DFT results

Y2Ni2In (Cmmm)
functional: r2SCAN meta-GGA
cell volume V (Z = 2): 203.3 Å³

Sb2S2Te (Cm, no. 8)
functional: rVV10
cell volume V: 278.0 Å³
number of formula units Z: 2
volume per atom: 27.80 Å³